First-principles data

crystal  symmetry  case  theory  remark  formation energy (E$_{F}$ = E$_{g}$/2) [eV]
monoclinic Na$_{4}$MgTeO$_{6}$  C2  substitutional lithium on the magnesium site, defect formation energy minimized over growth conditions  r2SCAN with HSE06 band edges  further charges may be stable  0.35
δ-gallium selenide  P6$_{3}$mc  substitutional sulfur on the selenium site, 2a position (0, 0, 0.21), optimal growth conditions for forming this defect  r2SCAN+rVV10 with HSE06 band edges  -  0.07
orthorhombic AgVO$_{3}$·H$_{2}$O  Pnma  substitutional strontium on the silver site, defect formation energy minimized over growth conditions  r2SCAN+rVV10 with HSE06 band edges  -  0.80
monoclinic MgZn$_{2}$(AsO$_{4}$)$_{2}$  P2$_{1}$/c  missing oxygen atom, at (0.28, 0.64, 0.46), Wyckoff 4e, for the growth condition that minimizes the defect's E$_{f}$  r2SCAN with HSE06 band edges  further charges may be stable  1.06
tetragonal MgInAlTe$_{4}$  I-4  substitutional chromium on the magnesium site, defect formation energy minimized over growth conditions  r2SCAN+rVV10 with HSE06 band edges  -  0.79
tetragonal zinc gallium selenide (ZnGa$_{2}$Se$_{4}$)  P-42m  substitutional aluminum on the zinc site, defect formation energy minimized over growth conditions  r2SCAN with HSE06 band edges  -  -0.13
monoclinic MgCd$_{2}$Te$_{3}$  Cc  cadmium antisite on the tellurium site, 4a position (0.38, 0.42, 0.13), optimal growth conditions for forming this defect  r2SCAN+rVV10 with HSE06 band edges  further charges may be stable  2.54
tetragonal Zn$_{2}$SnSe$_{4}$  I-4  substitutional aluminum on the tin site, defect formation energy minimized over growth conditions  r2SCAN+rVV10 with HSE06 band edges  further charges may be stable  0.24
hexagonal CaGa$_{2}$As$_{2}$  P6$_{3}$/mmc  missing gallium atom, defect formation energy minimized over growth conditions  r2SCAN with HSE06 band edges  further charges may be stable  0.79
LaAs2P3  P21/m  Se on P's site, site 2e at 0.28 0.25 0.93, in the growth that favours it most  r2SCAN with HSE06 band edges  further charges may be stable  1.88
tetragonal silver indium selenide  -  silver self-interstitial, defect formation energy minimized over growth conditions  r2SCAN+rVV10 with HSE06 band edges  -  0.63
tetragonal yttrium thiophosphate (YPS$_{4}$)  I4$_{1}$/acd  substitutional zirconium on the yttrium site, 8a position (0, 0.25, 0.38), optimal growth conditions for forming this defect  r2SCAN with HSE06 band edges  -  0.85